kyanite (Al<sub>2</sub>SiO<sub>5</sub>), -3.6% biaxial strain in the (100) plane / DFT-r2SCAN / longest Al–neighbour distance in the first coordination sphere: 1.975 Å / relative change in the (100) interplanar spacing: 2.022 %